{"formula": "PSY₄", "sg": "C2/m, No. 12", "xc": "r²SCAN+rVV10", "single-layer strain on separation from the parent crystal [%]": -0.7, "bulk interlayer spacing [Å]": 6.26, "shortest interlayer contact [Å]": 3.76}